Computed values

At the DFT-r2SCAN level, YAl3C3 [P63/mmc] shows a cell volume (14 atoms) of 174.8 Å³.

At the DFT-PBEsol level, fcc Co shows a cell volume (4 atoms) of 41.46 Å³ and a volume per atom of 10.37 Å³.

At the HSE06+D3 level, LiNbMoS4 [#10] shows a cell volume (Z = 2) of 218.0 Å³.

According to r2SCAN+D3(BJ), USb2O6 [#12] has a cell volume (Z = 2) of 266.6 Å³.

At the DFT-r2SCAN level, PbSb2O6-type CaSb2O6 [P-31m] shows a cell volume of 120.4 Å³ and a number of formula units Z of 1.

At the DFT-PBEsol level, ilmenite-type MgGeO3 [#148] shows a cell volume (hexagonal axes) of 293.7 Å³ and a number of formula units Z of 6.

According to DFT-r2SCAN, Sn12Ge5 [#227] has a cell volume of 4895 Å³, a number of atoms in the cell of 136 and a volume per atom of 35.99 Å³.

At the HSEsol level, Ti3Mo5 [C2] shows a cell volume (Z = 2) of 243.3 Å³ and a volume per atom of 15.20 Å³.